Within GGA-PBEsol, antiperovskite InLa3N (Pm-3m, No. 221) is found to have a unit-cell volume of 130.0 Å³ and a number of formula units Z of 1. Within r²SCAN, ReNaSiO6 (P21, No. 4) is found to have a unit cell volume (18 atoms) of 312.7 Å³ and a volume per atom of 17.37 Å³. Within r²SCAN, K4ThSe4 (P-1) is found to have a cell volume V of 335.4 Å³, a number of atoms in the cell of 9 and a volume per atom of 37.27 Å³. rhombohedral lanthanum aluminium oxide was studied in MACE-MPA-0+D3(BJ) (machine-learned potential), where its volume of the unit cell (hexagonal axes) equals 328.3 Å³, its number of formula units Z equals 6 and its volume per atom equals 10.94 Å³. MgZnO2 (P-6m2) was studied in GGA-PBE, where its unit cell volume equals 46.39 Å³ and its number of formula units Z equals 1. strontium aluminum niobate (I4/m, No. 87) was studied in BEEF-vdW (remark: doubtful), where its conventional cell volume (Z = 2) equals 243.5 Å³. Within B3LYP, NiAs-type SnPt is found to have a unit-cell volume of 85.12 Å³ and a number of atoms in the cell of 4. Pb4SiGe3 (R3m) was studied in SCAN, where its conventional cell volume (hexagonal axes) equals 719.0 Å³ and its number of formula units Z equals 3.